Computed values

At the r2SCAN+rVV10 level, P63/mmc Cd(10-11) on C2/c Cu6Sn5(110) shows a work of separation W_sep of 1.64 J/m^2, a minimum atom–atom distance between film and substrate of 2.58 Å and a ΔΦ (Cd relative to Cu6Sn5) of -0.23 eV. According to r2SCAN+rVV10, the cubic RbF(100)/orthorhombic Bi2GeO5(110) interface, lattice match 2 has a work of separation W_sep of 0.444 J/m^2, a minimum atom–atom distance between film and substrate of 2.25 Å and an interface dipole barrier of -0.614 eV. According to r2SCAN+rVV10, the orthorhombic PtGe2(110)/rhombohedral LiCoO2(10-14) interface (remark: this method failed a lab check: work of separation) has a work of separation W_sep of 1.01 J/m^2. At the r2SCAN+rVV10 level, the tetragonal FePd(100)/trigonal Te(10-10) interface (remark: this method failed a lab check: work of separation) shows a work of separation W_sep of 2.07 J/m^2. At the r2SCAN+rVV10 level, the C40 TaGe2(0001)/hexagonal TiB2(10-11) interface shows a work of separation W_sep of 3.35 J/m^2, a minimum atom–atom distance between film and substrate of 2.20 Å and a ΔΦ (TaGe2 relative to TiB2) of -0.10 eV. According to r2SCAN+rVV10, Pm-3m CuAu3(100) on I-42d AgInTe2(001) (remark: this method failed a lab check: work of separation) has a work of separation W_sep of 1.78 J/m^2. According to r2SCAN+rVV10, the orthorhombic antiperovskite Ba3GeO(010)/rhombohedral BaSnF6(10-10) interface has a work of separation W_sep of 2.03 J/m^2, a minimum atom–atom distance between film and substrate of 2.51 Å and an interface dipole barrier of -0.983 eV. At the r2SCAN+rVV10 level, the hexagonal Tc(0001)/hexagonal Li3As(0001) interface (remark: this method failed a lab check: work of separation) shows a work of separation W_sep of 1.54 J/m^2. At the r2SCAN+rVV10 level, F-43m BP(110) on Cmc21 Bi2SiO5(110) shows a work of separation W_sep of 0.84 J/m^2, a minimum atom–atom distance between film and substrate of 1.43 Å and an interface dipole barrier of 1.41 eV. At the r2SCAN+rVV10 level, the tetragonal TiAl(110)/rhombohedral Ba3Nb2O8(01-12) interface (remark: this method failed a lab check: work of separation) shows a work of separation W_sep of 1.15 J/m^2. At the r2SCAN+rVV10 level, the hexagonal Cd(10-10)/hexagonal AuSn(10-10) interface shows a work of separation W_sep of 1.16 J/m^2, a minimum atom–atom distance between film and substrate of 2.84 Å and a ΔΦ (Cd relative to AuSn) of -0.379 eV. According to r2SCAN+rVV10, the cubic HfN(100)/orthorhombic CaBr2(100) interface (remark: this method failed a lab check: work of separation) has a work of separation W_sep of 0.473 J/m^2. At the r2SCAN+rVV10 level, the δ-NbN(100)/cubic SrTiO3(100) interface (remark: this method failed a lab check: work of separation) shows a work of separation W_sep of 1.60 J/m^2. According to r2SCAN+rVV10, the pyrite CoS2(100)/cubic ZrOS(100) interface (remark: this method failed a lab check: work of separation) has a work of separation W_sep of 1.54 J/m^2. According to r2SCAN+rVV10, the body-centered tetragonal In(101)/orthorhombic IrGe(001) interface has a work of separation W_sep of 1.91 J/m^2, a minimum atom–atom distance between film and substrate of 2.68 Å and a ΔΦ (In relative to IrGe) of -0.832 eV. At the r2SCAN+rVV10 level, Pm-3m CoGa(110) on R-3m KPrS2(10-14) (remark: this method failed a lab check: work of separation) shows a work of separation W_sep of 0.90 J/m^2.